According to r2SCAN+U, Fr2LiCoF6 (#12) has an electron mass (along b) of 39 m_e.
According to r²SCAN, Cu3NbTe2S2 (#35) has an isochoric specific heat at 298 K of 0.308 J/(g K).
At the r2SCANh level, BaCuB2O5 (#5) shows an energy of formation of -2.4 eV per atom.
At the HSE level, a Cd substitutional on In paired with a Cd substitutional on In in InP (indium phosphide) (remark: the host may rearrange around Cd_In–Cd_In(+1); the host may rearrange around Cd_In–Cd_In(0)) shows a metastable transition level above valence band (+1/0) of 0.07 eV and a metastable transition level below conduction band (+1/0) of 1.29 eV.
According to ensemble Monte Carlo (on r2SCAN's valleys corrected by HSE06, with an input set by hand), CdAsP (#24) (bands: hse06, direction: fastest, kelvin: 300, field: 100, length: 50, height: 0.3) (remark: with an input chosen by hand) has a maximum drift velocity of electrons of 0.90 10⁷ cm/s, a field at which electrons reach 90% of their maximum velocity of 16 kV/cm, a field at the electrons' peak velocity of 24 kV/cm, a fall of the electrons' velocity between the field of its maximum and twice that field of 20 %, a drift velocity of electrons at 100 kV/cm of 0.52 10⁷ cm/s and a mean energy of electrons at 100 kV/cm of 0.526 eV.
According to r2SCAN+rVV10, CoVTe2 (#14) has a density of 6.68 g/cm³.
At the HSE level, EuMgCdP2 (#156) shows a calculated band gap of 1.1 eV.
At the r2SCAN+rVV10 level, Ba3SnTe5 (#173) (remark: the magnetic order is undecided) shows a net moment of 0.0 μB per atom.
According to r²SCAN, HfRu4Ga3 (#47) has an absorption of a small sphere in water (400 to 700 nm) of 11 μm²/μm³ and an absorption of a small sphere in water (700 to 1350 nm) of 9.5 μm²/μm³.
At the r²SCAN level, V2FePd (#123) shows a net moment of 0.0 μB per atom.
At the HSE level, SrAcAl3O7 (Cmm2) shows a calculated least direct gap of 5.94 eV, a calculated band gap with spin-orbit coupling of 5.71 eV and a calculated least direct gap with spin-orbit coupling of 5.87 eV.
According to BLYP, YTlSnI6 (P312) has a mean electron mass of 1.27 electron masses.
According to r²SCAN, a (010)-oriented ScCo2GeC surface (#63) (spin-restricted) has a work function of 4.7 eV.
According to optB88-vdW, a neutral missing Ge atom (site 1 of 3) in La2Ir3RhGe4 (#115) (supercell size: 30 atoms) has a density of states within about 0.4 eV of the Fermi level of 0.591 states/eV per atom.
According to r2SCAN with HSE06 band edges, Hf vacancy in Ca2Hf7O16 (R-3) (site 18f at 0.0 0.37 0.89, in the growth that favours it most) has a formation energy with Fermi level at valence band top (charge 0) of 5.93 eV, a formation energy with Fermi level at valence band top (charge -1) of 7.62 eV, a formation energy with Fermi level at valence band top (charge -2) of 9.92 eV and a formation energy with Fermi level at valence band top (charge -3) of 10.99 eV.
At the r²SCAN level, CsRbAt2O6 (#6) shows a nearest neighbours (At–O) of 1.94 Å, a nearest neighbours (Rb–O) of 3.12 Å and a nearest neighbours (Cs–O) of 3.16 Å.
At the r²SCAN level, TaFe4In (#216) shows a shear modulus of 92.5 GPa, a Young's modulus of 234 GPa, a Poisson ratio of 0.27, a density of 10.4 g/cm³, a hydrostatic bulk modulus of 168 GPa and a universal anisotropy index of 0.17.
According to PET-OMat-S (machine-learned potential), ordered W0.5Mo0.5Pt (#47) has a lowest optical phonon at the zone centre (negative if imaginary) of 95.54 cm⁻¹.
At the r²SCAN level, TiTaW4 (#65) shows a colour CIELAB (L*) of 79, a colour CIELAB (a*) of 1, a colour CIELAB (b*) of 2 and a colour CIELAB (C*) of 2.
According to r2SCAN with HSE06 band edges, the CaGe2/InP(110) interface (remark: this method failed a lab check: a barrier's change between two contacts on one III–V crystal; this method failed a lab check: a barrier's change between two nitrides or other such compounds on Si or Ge) has an electron barrier of 0.03 eV and a hole barrier of 1.31 eV.
According to r²SCAN, 1T-SiTe2 (P-3m1) (-1.2% biaxial strain in the (0001) plane) (remark: doubtful) has a density of states within about 0.2 eV of the Fermi level of 0.389 states/eV per atom and a mean Fermi velocity of 5.625 10⁵ m/s.
At the PBEsol+DMFT level, Fe2Ru9Ag (#123) shows a calculated band gap of 0.0 eV.
At the r²SCAN level, Zr4PdAs (#124) shows a permittivity at 633 nm (ε1) of -1.5 and a permittivity at 633 nm (ε2) of 23.
At the r²SCAN level, a (011)-oriented Ga2VO4 surface (#74) (terminated by half a plane of Ga, with Ga and O beneath) shows a surface energy of 0.8 J/m².